DFT results

Formula, Space group, Case, Method, Result
wurtzite CSi, -, -2.25% biaxial strain parallel to (10-10), GFN1-xTB (tight binding), "energy relative to the unstrained cell 17.04 meV/atom; mean in-plane stress, positive in tension -10.99 GPa"
Ta2WCN2, Amm2, +1.6% biaxial strain in the (100) plane, PET-MAD-S 1.6 (machine-learned potential), "energy relative to the unstrained cell 10.55 meV/atom; mean in-plane stress, positive in tension 9.612 GPa"
CuPt-ordered AlAs2Ga, "R3m, #160", uniaxial strain ε = -4.5% along [0001], GGA-PBE, "energy relative to the unstrained cell 18.66 meV/atom; uniaxial stress, positive in tension -5.583 GPa"
zinc-blende ZnS, F-43m, +0.75% uniaxial strain along [111], GGA-PBE, "energy relative to the unstrained cell 0.376 meV/atom; uniaxial stress, positive in tension 0.839 GPa"
HgSTeZn, "Pmm2, #25", under +4.5% shear between [100] and [001], r²SCAN, energy relative to the unstrained cell 4.938 meV/atom; shear stress 1.301 GPa
AlGaPSb, "Pmm2, #25", uniaxial strain ε = -1.2% along [010], PET-OMat-S (machine-learned potential), "energy relative to the unstrained cell 1.205 meV/atom; uniaxial stress, positive in tension -1.234 GPa"
Cd2Hg2S3Se, "P3m1, #156", +1% biaxial strain parallel to (10-10), LDA, "energy relative to the unstrained cell 1.121 meV/atom; mean in-plane stress, positive in tension 0.706 GPa"
rhombohedral Sb, -, -1% biaxial strain parallel to (10-10), r²SCAN, "energy relative to the unstrained cell 1.125 meV/atom; mean in-plane stress, positive in tension -0.559 GPa"
NaCl-type BaTe, -, uniaxial strain ε = +0.75% along [110], MACE-MPA-0 (machine-learned potential), "energy relative to the unstrained cell 0.309 meV/atom; uniaxial stress, positive in tension 0.298 GPa"
Si3W2Zr3, "P63/mcm, #193", under +1.8% shear between [11-20] and [1-100], PET-OMat-S (machine-learned potential), energy relative to the unstrained cell 1.497 meV/atom; shear stress 1.558 GPa
Al2BAs3, I-4m2, -1% biaxial strain in the (110) plane, LDA, "energy relative to the unstrained cell 1.867 meV/atom; mean in-plane stress, positive in tension -1.535 GPa"
InN2Sc, "P-4m2, #115", uniaxial strain ε = +2.4% along [001], GGA-PBE, "energy relative to the unstrained cell 2.089 meV/atom; uniaxial stress, positive in tension 1.909 GPa"
low quartz (O2Si), -, +0.5% biaxial strain parallel to (0001), WC, "energy relative to the unstrained cell 0.163 meV/atom; mean in-plane stress, positive in tension 0.415 GPa"
anatase O2Ti, -, "(001) biaxial strain, ε_∥ = +2%, ε_⊥ = 0", PET-OMat-S (machine-learned potential), "energy relative to the unstrained cell 12.95 meV/atom; mean in-plane stress, positive in tension 8.368 GPa"
InNaO2, "R-3m, #166", +1.2% biaxial strain parallel to (0001), LDA, "energy relative to the unstrained cell 3.054 meV/atom; mean in-plane stress, positive in tension 3.332 GPa"
zinc-blende CdSe, F-43m, +2.4% biaxial strain in the (001) plane, GGA-PBEsol, "energy relative to the unstrained cell 3.880 meV/atom; mean in-plane stress, positive in tension 0.967 GPa"
antifluorite Li2Se, -, uniaxial strain ε = -1% along [111], GGA-PBE, "energy relative to the unstrained cell 0.430 meV/atom; uniaxial stress, positive in tension -0.664 GPa"
Al3NP2, "P3m1, #156", -1.6% biaxial strain parallel to (11-20), r²SCAN, "energy relative to the unstrained cell 6.396 meV/atom; mean in-plane stress, positive in tension -3.798 GPa"
cristobalite-type AsBO4, -, "(001) biaxial strain, ε_∥ = +1.5%, ε_⊥ = 0", r²SCAN, "energy relative to the unstrained cell 1.097 meV/atom; mean in-plane stress, positive in tension 1.585 GPa"
sphalerite-type CdTe, -, "(001) biaxial strain, ε_∥ = +1.5%, ε_⊥ = 0", Stillinger-Weber (force field), "energy relative to the unstrained cell 4.453 meV/atom; mean in-plane stress, positive in tension 1.362 GPa"
Pb8S7Se, "P2/m, #10", -1.5% biaxial strain parallel to (001), GGA-PBEsol, "energy relative to the unstrained cell 2.953 meV/atom; mean in-plane stress, positive in tension -1.123 GPa"
O4SnZn2, "Pbam, #55", +0.5% biaxial strain parallel to (001), r²SCAN, "energy relative to the unstrained cell 0.458 meV/atom; mean in-plane stress, positive in tension 1.362 GPa"
BaO6SrZr2, "P4/mmm, #123", uniaxial strain ε = +1.6% along [001], MACE-MPA-0+D3(BJ) (machine-learned potential), "energy relative to the unstrained cell 3.192 meV/atom; uniaxial stress, positive in tension 4.204 GPa"
BeZnSeTe, P3m1, -1.5% biaxial strain in the (0001) plane, optB86b-vdW+U, "energy relative to the unstrained cell 4.350 meV/atom; mean in-plane stress, positive in tension -2.099 GPa"
rock-salt CNb, -, "(001) biaxial strain, ε_∥ = +1.6%, ε_⊥ = 0", MEAM (force field), "energy relative to the unstrained cell 14.03 meV/atom; mean in-plane stress, positive in tension 11.33 GPa"
ZrMoN2, R-3m, "+1.5% biaxial strain in the (0001) plane, other dimensions held", PET-MAD-S 1.6 (machine-learned potential), "energy relative to the unstrained cell 8.343 meV/atom; mean in-plane stress, positive in tension 7.779 GPa"
GaN3Sc2, "I4/mmm, #139", uniaxial strain ε = -1.5% along [001], MACE-MPA-0 (machine-learned potential), "energy relative to the unstrained cell 1.893 meV/atom; uniaxial stress, positive in tension -3.722 GPa"
OZn, "F-43m, #216", +0.75% biaxial strain parallel to (001), RPBE, "energy relative to the unstrained cell 0.397 meV/atom; mean in-plane stress, positive in tension 0.726 GPa"
rock-salt OSr, -, +0.75% biaxial strain parallel to (001), PET-OMAD-S (machine-learned potential), "energy relative to the unstrained cell 1.143 meV/atom; mean in-plane stress, positive in tension 1.411 GPa"
Mg3ZnO4, Pm-3m, -1% biaxial strain in the (001) plane, PET-MAD-S 1.6 (machine-learned potential), "energy relative to the unstrained cell 1.915 meV/atom; mean in-plane stress, positive in tension -3.369 GPa"
O3-NaO2Sc, -, -1% biaxial strain parallel to (0001), PET-OMat-S (machine-learned potential), "energy relative to the unstrained cell 2.377 meV/atom; mean in-plane stress, positive in tension -3.229 GPa"
ScAuGe, P63mc, -1.5% biaxial strain in the (0001) plane, r²SCAN, "energy relative to the unstrained cell 7.335 meV/atom; mean in-plane stress, positive in tension -4.346 GPa"